Calculated properties

BEEF-vdW gives TiIrGa5 [P4/mmm] a unit cell volume (7 atoms) of 117.9 Å³ and a volume per atom of 16.84 Å³. DFT (PBE) gives Pb4C3Ge [P-43m] a unit cell volume (Z = 1) of 180.1 Å³ and a volume per atom of 22.51 Å³. DFT (PBEsol) predicts that TiIrRh2 [P4/mmm, #123] has a unit cell volume (4 atoms) of 55.33 Å³. r²SCAN+SOC gives Sc3N2 [P-3m1, #164] a unit cell volume of 70.72 Å³ and a number of atoms in the cell of 5. GFN1-xTB (tight binding) gives SiGe [I-4m2, #119] a unit cell volume of 276.6 Å³ and a number of formula units Z of 6. DFT-LDA gives CaScZn4 [Pmmm, #47] a unit cell volume (6 atoms) of 104.5 Å³. SevenNet-l3i5 (machine-learned potential) predicts that Ba3Sr2CaF6 [C2/m, #12] (remark: doubtful: it relaxed to a cell whose proportions differ from the given one's by over 8%) has a unit cell volume (24 atoms) of 702.3 Å³ and a volume per atom of 29.26 Å³. DFT (PBEsol) predicts that MgCuLa [P-62m] has a unit cell volume (Z = 3) of 214.2 Å³ and a volume per atom of 23.80 Å³.